Calculated properties

compound & space group & system & method & result \\
\hline
Sc$_3$C(10$\bar{1}$1) surface & R$\bar{3}$m & top layer a half layer of Sc, then Sc and C & r²SCAN & local magnetic moment of the topmost Sc atoms 0.66 μB \\
β-Ni2As2O7 & C2/m & (110) surface, ending in 2 O over Ni & r²SCAN+U & local magnetic moment of the topmost Ni atoms 1.68 μB \\
CaV4O10 & Aem2 & (100) surface, ending in half a plane of O over VO & r²SCAN & local magnetic moment of the topmost V atoms 0.15 μB \\
RbCrV$_2$O$_7$(210) surface & P2/c & top layer 2 O, then O & r²SCAN+U & local magnetic moment of the topmost Cr atoms 2.32 μB \\
Y2Ru2O7 & Fd-3m & (110) surface, ending in half a plane of O over half a plane of YRu, half a plane of O and YRuO3 & r²SCAN & local magnetic moment of the topmost Ru atoms 1.09 μB \\
TlGdTe2 & R-3m & (10-14) surface, ending in Te over TlGd & r²SCAN+rVV10 & local magnetic moment of the topmost Gd atoms 7.03 μB \\
CePdGa$_6$(102) surface & P4/mmm & top layer Ga, then Ga and Ga & r²SCAN & local magnetic moment of the topmost Ce atoms 0.97 μB \\